DFT results

formula	space group	system	functional	remark	result
Ca2Pt2P	C2/c	-	r²SCAN	-	single-crystal elastic constant C11 168 GPa; single-crystal elastic constant C12 77.4 GPa; single-crystal elastic constant C13 61.1 GPa; single-crystal elastic constant C22 117 GPa; single-crystal elastic constant C23 69.0 GPa; single-crystal elastic constant C33 103 GPa
C₄₉-TiSi₂/gallium arsenide (100) contact	-	-	r2SCAN with HSE06 band edges	this method failed a lab check: a barrier's change between two contacts on one III–V crystal; this method failed a lab check: a barrier's change between two nitrides or other such compounds on Si or Ge	electron injection barrier 0.82 eV; hole injection barrier 0.41 eV
CrTi₃C₂N₂	P-6m2	-	MACE-MPA-0 (machine-learned potential)	-	heat of formation -0.69 eV/atom
BaInSiH	P3m1	-	r2SCAN shifted to the HSE06 gap	-	long-wavelength index of refraction 3.55; clamped-ion dielectric permittivity ε(∞) 12.6; refractive index at 589 nm 4.36; Δn(λ → ∞) 0.482; optical birefringence at 589 nm 0.966; absorption threshold for vertical transitions at α = 1 μm⁻¹ 1.43 eV
La2RhAgZn4	Amm2	-	r²SCAN	-	PDOS(EF) of lanthanum 5d orbitals per eV per atom of La 0.84; PDOS(EF) of lanthanum 4f orbitals per eV per atom of La 0.12; PDOS(EF) of rhodium 4d orbitals per eV per atom of Rh 0.38; PDOS(EF) of silver 4d orbitals per eV per atom of Ag 0.041; PDOS(EF) of zinc 3d orbitals per eV per atom of Zn 0.009
Na₂HPO₃	P2₁/c	at 300 K	r²SCAN	-	κL 1.8 W/(m K); isotope-pure lattice thermal conductivity (LTC) 1.8 W/(m K); phonon thermal conductivity κph in grains of size 100 nm 1.6 W/(m K); lattice thermal diffusivity (D_lat) 0.80 mm²/s; isochoric heat capacity per unit volume 2.30 MJ/(m³ K)
ordered Rb₀.₅K₀.₅P₃	I422	-	GW (G₀W₀@r2SCAN)	-	calculated VBM–CBM gap 2.79 eV
LaRhAl₄	Pmma	-	r²SCAN	-	volume 19.1 Å³ per atom
rock-salt thorium monophosphide (100) on rhombohedral cuprous ferrite (01-12)	-	-	r2SCAN+rVV10	this method failed a lab check: work of separation	work of separation (WoS) 2.06 J/m²
V2Rh3Si	Cmmm	-	r²SCAN	-	magnetization M 0.10 Bohr magnetons per atom
MgCu2-type ZrFe₂	-	-	r²SCAN	-	reflectivity at 450 nm 53 %; reflectivity at 550 nm 59 %; reflectivity at 633 nm 60 %; reflectivity at 650 nm 61 %
Ta₂WSe₆	C2/m	-	r2SCAN+rVV10	-	bulk modulus 43 GPa
Ca₃GeS₄	Pmm2	-	r²SCAN	signs depend on the cell's orientation	electronic EO coefficient r51^el 11.7 pm/V; electronic EO coefficient r33^el 3.62 pm/V; electronic EO coefficient r13^el 9.85 pm/V; electronic EO coefficient r42^el 0.51 pm/V; electronic EO coefficient r23^el 0.56 pm/V
Sr₃La₃P₃Te₂Se	Cm	-	GGA-PBEsol	-	heat of formation -1.62 eV/atom
spinel ZnAl₂Se₄	-	-	r²SCAN	-	electron effective mass m* 0.41 m_0
TiAu₄	I4/m	-	EAM (force field)	-	volume 17.4 Å³ per atom
Ge(PO₄)F	Pnma	-	r²SCAN	-	single-crystal elastic constant C44 42.8 GPa; single-crystal elastic constant C55 75.6 GPa; single-crystal elastic constant C66 59.5 GPa
Sc5Bi4Te	I4/m	-	G₀W₀@r2SCAN	-	τe at 2 eV (G₀W₀) 2.6 fs; G₀W₀ IMFP for 2 eV electrons 0.7 nm; G₀W₀ IMFP for 5 eV electrons 0.9 nm; G0W0 hole lifetime at 2 eV 13.1 fs; G0W0 hole inelastic mean free path at 2 eV 3.5 nm
Na₂MoO₃(SeO₃)	P2₁3	-	r2SCAN shifted to the HSE06 gap	-	long-wavelength index of refraction 1.87; clamped-ion dielectric permittivity ε(∞) 3.50; refractive index at 589 nm 1.92; Abbe value 26; absorption threshold for vertical transitions at α = 1 μm⁻¹ 5.11 eV; calculated absorption edge offset above Eg 0.02 eV
BaZnGe	P6₃/mmc	-	HSEsol	-	lowest zone-centre optic mode frequency (negative when imaginary) 67.44 1/cm
Zn₅Cu₄	I4/mmm	at 8 GPa	r²SCAN	-	volume 12.0 Å³ per atom
NaHgAlCl6	C2	-	r2SCAN+rVV10	-	effective hole mass for density of states calculations 7.5 m_0; effective DOS Nv (T = 300 K) 5.2e+20 cm⁻³; VB1–VB2 splitting 0.11 eV
WNi₃	P6₃/mmc	-	PET-OMat-S (machine-learned potential)	-	volume 11.9 Å³ per atom
beta-Ga₂O₃	C2/m	complex of a N atom occupying an O lattice site and a F atom occupying an O lattice site	HSE	F_O–N_O(+4) may not be converged	(4+/2+) level relative to the valence band maximum 0.65 eV; (4+/2+) level's depth below the conduction band minimum 3.53 eV
La₄Bi₃As	Cmmm	-	r2SCAN+rVV10	-	N(EF) 0.079 per eV per atom
ZnBr2	I41/acd	F on Br's site, site 16d at 0 0.25 0.0	r2SCAN+rVV10 with HSE06 band edges	-	(0/2−) level relative to the valence band maximum 4.28 eV; (0/2−) level's depth below the conduction band minimum 0.24 eV
MgPt2Sn2	Pmmn	-	r²SCAN	-	small-sphere absorption in water over the 400–700 nm range 20 μm²/μm³; small-sphere absorption in water over the 700–1350 nm range 4.8 μm²/μm³
YbCd₂Sb₂	P-3m1	-	r2SCAN+rVV10	-	average Bader volume of Yb 18.6 Å³; average Bader volume of Cd 23.3 Å³; average Bader volume of Sb 37.0 Å³
Cu₅Ga	P-62m	-	r²SCAN	-	average Bader volume of Cu 11.7 Å³; average Bader volume of Ga 12.6 Å³
CuFeO₃(10-11) surface	R-3	top layer O, then Cu, O and Fe, from the bulk band edges	r2SCAN+U	-	surface IP 6.53 eV
Mn₂Zr₂CGe₂	I4/mmm	-	HSE	doubtful: it includes the strain energy of another functional's geometry	heat of formation -0.55 eV/atom
Rb₃BrCl₆	Pbam	-	r2SCAN+rVV10	-	zz component of the Br electric-field-gradient tensor in its principal axis system -105 ×10²¹ V/m²; η of the EFG at Br 0.09; abs(CQ) for Br 787 MHz; highest Br NQR frequency 394 MHz